Computed values

PbSe(100) on a SrCuAs(10-10) substrate
functional: r2SCAN+rVV10
interface separation energy: 0.86 J m-2
shortest distance across the interface: 2.36 Å

Rb₃AuO(110) on a CdTe(110) substrate
functional: r2SCAN+rVV10
interface separation energy: 0.22 J m-2
shortest distance across the interface: 3.47 Å
interface dipole (ID): -2.20 eV

Fm-3m Au(111) on P6/mmm TiB2(10-11)
functional: r2SCAN+rVV10
interface separation energy: 2.73 J m-2
shortest distance across the interface: 2.14 Å
work function of Au minus that of TiB₂: 0.568 eV

Mo(110) on ZrO2(210) (polar orthorhombic hafnia structure)
functional: r2SCAN+rVV10
remark: this method failed a lab check: a work of adhesion's change between two substrates
work of interfacial separation per unit area: 1.72 J m-2
W_adh (upper limit 2 × metal surface energy): 1.72 J m-2
angle of contact: 119 °

Ni₂Si(100) on a MoSi₂(001) substrate
functional: r2SCAN+rVV10
interface separation energy: 4.28 J m-2
shortest distance across the interface: 2.18 Å
work function of Ni₂Si minus that of MoSi₂: -0.02 eV

cubic ZrO₂(110) on an AlAs(110) substrate
functional: r2SCAN+rVV10
interface separation energy: 1.25 J m-2
shortest distance across the interface: 1.74 Å
interface dipole (ID): -2.50 eV

Pm-3m ScPt(110) on Fm-3m KH(100), fit 2
functional: r2SCAN+rVV10
remark: this method failed a lab check: work of separation
interface separation energy: 0.634 J m-2

NbGa₃(101) on a ZnWO₄(010) substrate
functional: r2SCAN+rVV10
remark: this method failed a lab check: work of separation
interface separation energy: 1.01 J m-2

Pt₂Si(112) on a Co₂MnAl(110) substrate
functional: r2SCAN+rVV10
interface separation energy: 4.61 J m-2
shortest distance across the interface: 2.33 Å
work function of Pt₂Si minus that of Co₂MnAl: 0.53 eV

Ti(0001) on a LaS(100) substrate
functional: r2SCAN+rVV10
interface separation energy: 2.05 J m-2
shortest distance across the interface: 2.49 Å
work function of Ti minus that of LaS: 2.79 eV

In(101) on a Ni₃P(100) substrate, coincidence cell 4
functional: r2SCAN+rVV10
interface separation energy: 2.37 J m-2
shortest distance across the interface: 2.59 Å
work function of In minus that of Ni₃P: -0.801 eV

CaF₂(110) on a RuSb₂(110) substrate, coincidence cell 2
functional: r2SCAN+rVV10
interface separation energy: 0.330 J m-2
shortest distance across the interface: 2.18 Å
interface dipole (ID): -1.01 eV

LuRh₂(111) on an YRh₂(111) substrate
functional: r2SCAN+rVV10
interface separation energy: 4.74 J m-2
shortest distance across the interface: 2.64 Å
work function of LuRh₂ minus that of YRh₂: 1.58 eV

Cu₂HgSiTe₄(001) on a MnTe(10-10) substrate
functional: r2SCAN+rVV10
interface separation energy: 0.33 J m-2
shortest distance across the interface: 2.82 Å
interface dipole (ID): 0.01 eV

Ti₂O₃(0001) on a ZnTe(111)B substrate
functional: r2SCAN+rVV10
remark: this method failed a lab check: work of separation
interface separation energy: 1.34 J m-2

film of TiN(001) on TiO₂(101) (anatase type)
functional: r2SCAN+rVV10
remark: this method failed a lab check: a work of adhesion's change between two substrates
work of interfacial separation per unit area: 1.05 J m-2
W_adh (upper limit 2 × metal surface energy): 1.05 J m-2
angle of contact: 114 °